Simulation summary

Task: estimate the DFT-PBE result for Hg7S2Se5 [R3m, rhombohedral].
Answer: cell volume V (hexagonal axes, 42 atoms) 1248 Å³ and volume per atom 29.72 Å³

Task: estimate the DFT-PBE result for MgTi2B2N2 [R-3m].
Answer: unit cell volume (hexagonal axes) 197.4 Å³ and number of atoms in the cell 21

Q: What does DFT (r2SCAN) give for LiCaLuF6 [P3]?
A: The cell volume is 100.4 Å³ and the number of atoms in the cell is 9.

Task: estimate the r2SCAN+rVV10 result for Ga2FeS5 [P2/c, monoclinic].
Answer: cell volume 300.3 Å³, number of atoms in the cell 16 and volume per atom 18.77 Å³